First-principles data

Compound & Space group & Method & Remark & Net moment per formula unit [μB] \\
\hline
Sm$_{2}$PdGa$_{3}$ & Cm & r2SCAN & 4f moments left out & 0.00 \\
Rh2Sb & Pnma & r2SCAN & - & 0.00 \\
SrAgGe & P-6m2 & r2SCAN & - & 0.00 \\
LiMgAlSe3 & Cm & r2SCAN & - & 0.00 \\